Computed values

r²SCAN shifted to the HSE06 gap run on Na2K2F5 [C2/m] finished: calculated energy difference ΔE (absorption onset minus band gap) = 0.01 eV, direct absorption edge (α = 10 μm⁻¹) = 2.67 eV, 589 nm absorption coefficient due to k-conserving transitions = 0.00 per μm, ideal solar cell efficiency for a 0.5 μm thick absorber with direct absorption only = 9.6 %
r²SCAN shifted to the HSE06 gap run on AgCeF5 [C2/c] finished: calculated energy difference ΔE (absorption onset minus band gap) = 0.17 eV, direct absorption edge (α = 10 μm⁻¹) = 2.70 eV, 589 nm absorption coefficient due to k-conserving transitions = 0.00 per μm, ideal solar cell efficiency for a 0.5 μm thick absorber with direct absorption only = 10.0 %